Computed values

orthorhombic NbMg₆O₈ (Pmma), gap: G0W0, wavelength: 589, thickness: 500 by G₀W₀@r²SCAN → computed G0W0 band gap to which the spectrum is shifted 2.53 eV, computed QP gap at the G0W0 level 2.53 eV